monoclinic F7 Sn1 Y1 in #4 by a fit to the RPA's screening (on r2SCAN's bands) -> inverse range of the screening 1.41 Å⁻¹